| Compound | Symmetry | Theory | Unit-cell volume (12 atoms) [Å³] |
|---|---|---|---|
| O2 Ti1 Zr1 | P6̄ | SevenNet-l3i5 (machine-learned potential) | 138.5 |